First-principles data

In4GaAs3Sb2 (Imm2, no. 44) | DFT-HSE06 | average DOS within approximately ±0.2 eV of the Fermi level: 0.436 states/eV per atom
CaYCuSe3 (Cmcm, no. 63), p-type conduction | HSE06 with spin–orbit coupling | absolute Seebeck coefficient S(T = 900 K) at doping level N = 1e+18 cm⁻³: 644 μV K⁻¹ | absolute Seebeck coefficient S(T = 900 K) at doping level N = 1e+19 cm⁻³: 446 μV K⁻¹ | absolute Seebeck coefficient S(T = 900 K) at doping level N = 1e+20 cm⁻³: 258 μV K⁻¹ | absolute Seebeck coefficient S(T = 900 K) at doping level N = 1e+21 cm⁻³: 107 μV K⁻¹
Y4NiGa12 (Im-3m, no. 229) | DFT-r2SCAN | imaginary part of the dielectric constant due to interband transitions at 3 eV: 16 | imaginary part of the dielectric constant due to interband transitions at 5 eV: 7.5
NdPaC2 (R-3m) | DFT-HSE06 | density: 9.35 g cm⁻³
RaCrS2 (P4/nmm) | DFT-r2SCAN | lowest zone-center optical phonon frequency (negative if imaginary): 43.06 cm-1
Pa15TaN16 (Im-3m), no spin | DFT-r2SCAN | volume per atom: 15 A^3/atom
Si2B11P (Cm) | DFT-r2SCAN | theoretical bandgap: 1.9 eV
AgAlSnSe4 (I-4, no. 82) | DFT-r2SCAN | formation energy from the elements: -0.6 eV atom⁻¹